{"formula": "YAlSe3", "sg": "Pm", "xc": "r²SCAN+rVV10", "electron effective mass [m_0]": 0.50}
{"formula": "Ag4HfSe4", "sg": "I-42m", "xc": "r²SCAN+rVV10", "electron effective mass [m_0]": 0.28}
{"formula": "zircon GdVO4", "case": "+1% strain applied along the [110] axis", "xc": "DFT-PBEsol", "electron effective mass [m_0]": 1.03}
{"formula": "As8SeS5Te6", "sg": "Pm", "xc": "vdW-DF-cx", "electron effective mass [m_0]": 0.19}